First-principles data

We ran DFT (PBEsol) on B1 tantalum monocarbide and found that its cell volume (8 atoms) is 87.77 Å³.